Calculations on TaWTi [Amm2, no. 38] with r2SCAN yield an electron-phonon mass enhancement parameter λ of 0.709 and an electron mean free path at room temperature of 3.520 nm.
With PBEsol, we obtain for Li3Te [Pm-3m] (on the lattice of Ag3Te) an electron-phonon mass enhancement parameter λ of 0.200 and an electron mean free path at room temperature of 14.26 nm.